CaFe2O4 (Pmmn) by r2SCAN+U → electron effective mass m_e* along the a direction 0.92 m₀, electron mass parallel to the c-axis 6.4 m₀
Sr3Zn2O4Cl2 (I4/mmm, #139) by r²SCAN → electron mass m* in the basal (ab) plane 0.37 m₀, electron mass parallel to the c-axis 3.2 m₀
Nb2OTe4Cl10 (P-1, #2) by r2SCAN+rVV10 → effective electron mass at 14° to the a* axis 0.96 m₀, m_e* at 25° from b 1.9 m₀, electron effective mass in a direction tilted 16 degrees from the c axis 3.4 m₀
Ba12FeSi3S20 (Pm) by r2SCAN+rVV10 → electron mass 15° off the ab-plane normal 1.3 m₀, electron effective mass in a direction tilted 15 degrees from the a axis 13 m₀
C7H5Br2NO2 (P-1, #2) by r2SCAN+rVV10 → electron effective mass in a direction tilted 19 degrees from the c axis 4.8 m₀, effective electron mass at 20° to the a* axis 22 m₀
C12H19NO4 (P21) by r2SCAN+rVV10 → b-axis electron effective mass 2.9 m₀, electron effective mass in a direction tilted 13 degrees from the a axis 14 m₀, electron mass 13° off the ab-plane normal 23 m₀
diantimony trioxide (Sb2O3) (C2/m, #12) by r2SCAN+rVV10 → electron effective mass in a direction tilted 12 degrees from the a axis 0.43 m₀, b-axis electron effective mass 1.6 m₀, electron mass 12° off the ab-plane normal 2.5 m₀
BaZnOSe (P6_3mc, #186) by r²SCAN → electron mass m* in the basal (ab) plane 0.18 m₀, electron mass parallel to the c-axis 0.69 m₀
K3Ag3Sb2 (R-3m, #166) by r2SCAN+rVV10 → electron mass m* in the basal (ab) plane 0.20 m₀, electron mass parallel to the c-axis 3.3 m₀
KLiCd3O4 (Cm) by r²SCAN → electron effective mass in a direction tilted 11 degrees from the c axis 0.27 m₀, b-axis electron effective mass 0.29 m₀, effective electron mass at 11° to the a* axis 0.31 m₀
Na2Pb3ThSe6 (C2/m, #12) by r2SCAN+rVV10 → electron effective mass in a direction tilted 5 degrees from the a axis 0.24 m₀, b-axis electron effective mass 0.27 m₀, electron mass 5° off the ab-plane normal 0.75 m₀
HgNiOsO6 (P312, #149) by r2SCAN+U → electron mass m* in the basal (ab) plane 1.6 m₀, electron mass parallel to the c-axis 0.50 m₀
Na2In2TeS6 (C2/m, #12) by r²SCAN → electron effective mass in a direction tilted 8 degrees from the a axis 0.41 m₀, b-axis electron effective mass 0.82 m₀, electron mass 8° off the ab-plane normal 1.3 m₀
Cs2TlSb (P2_1/m, #11) by r2SCAN+rVV10 → b-axis electron effective mass 0.67 m₀, electron mass 15° off the [101] direction 0.93 m₀, electron mass 6° off the [10−1] direction 1.5 m₀
K3Pr2HoTe6 (C2/m, #12) by r2SCAN+rVV10 → electron effective mass m_e* along the a direction 0.43 m₀, b-axis electron effective mass 0.43 m₀, electron effective mass perpendicular to the ab plane 0.72 m₀
Hg3Tl2S2 (Cmmm, #65) by r2SCAN+rVV10 → electron mass parallel to the c-axis 0.21 m₀, electron effective mass m_e* along the a direction 0.40 m₀, b-axis electron effective mass 2.1 m₀
CuCmO2 (R-3m, #166) by r²SCAN → electron mass m* in the basal (ab) plane 0.81 m₀, electron mass parallel to the c-axis 0.68 m₀
CsCu3TiSe4 (P21/m) by r2SCAN+rVV10 → effective electron mass at 8° to the a* axis 1.7 m₀, electron effective mass in a direction tilted 8 degrees from the c axis 4.6 m₀, b-axis electron effective mass 7.1 m₀
C2H9B3Cl2N4 (P-1) by r2SCAN+rVV10 → electron effective mass at 23° from the normal to the ac plane 2.5 m₀, electron effective mass in a direction tilted 21 degrees from the a axis 2.7 m₀, electron effective mass in a direction tilted 14 degrees from the c axis 5.0 m₀
C14H11Br2N (P2_1, #4) by r2SCAN+rVV10 → b-axis electron effective mass 8.3 m₀, electron effective mass in a direction tilted 4 degrees from the a axis 22 m₀
Al2CTe (I-42d) by r²SCAN → electron mass m* in the basal (ab) plane 0.25 m₀, electron mass parallel to the c-axis 0.55 m₀
Cs2CoI4 (Pnma, #62) by r2SCAN+U+rVV10 → electron effective mass m_e* along the a direction 19 m₀
Ca2Mg(PO4)2·2H2O (P-1, #2) by r²SCAN → electron mass 10° off the [110] direction 0.47 m₀, electron mass 10° off the ab-plane normal 0.48 m₀, electron mass 5° off the [1−10] direction 0.55 m₀
C13H12F3N5 (P-1) by r2SCAN+rVV10 → m_e* at 21° from b 3.4 m₀, electron mass 17° off the [11−1] direction 5.1 m₀, electron mass 16° off the [101] direction 22 m₀